Calculated properties

DFT (r2SCAN) predicts that Y2MnGa3 (P63/mmc) has a cell volume V (Z = 2) of 232.9 Å³.
PET-OMAD-S (machine-learned potential) predicts that intermetallic TaCu2Al (P4/mmm) has a cell volume V of 54.33 Å³ and a number of atoms in the cell of 4.